Sc4NiRh2Au in R-3m, #166 / r²SCAN / Bader volume averaged over Sc sites 10.5 Å3 / Bader volume averaged over Ni sites 19.6 Å3 / Bader volume averaged over Rh sites 24.7 Å3 / Bader volume averaged over Au sites 25.6 Å3
CdAl4As4Se in R3m, #160, T = 600 K / r²SCAN / cubic anharmonic force as a percentage of the harmonic force at classical thermal displacements 24 / four-phonon share of heat-carrying phonon scattering in per cent 25 / percent of lattice heat conduction due to interband phonon tunneling 2
Rb3Ac2BiSe6 in C2/m, #12 / r²SCAN+rVV10 / effective mass of electrons at an angle of 5° to the normal of the ab plane 0.65 m0 / me* at 5° from a 1.2 m0 / effective mass of electrons along the crystallographic b axis 1.2 m0
ordered CsZn0.25Cd0.75As in I-42m, #121 / PBEsol / calculated density 5.713 g/cm3 / mean NN distance 2.972 Å / unit-cell edge length a 6.435 Å / unit-cell edge length c 17.32 Å / average distance from Cd to its 4 nearest neighbors 2.778 Å / average distance from Zn to its 4 nearest neighbors 2.669 Å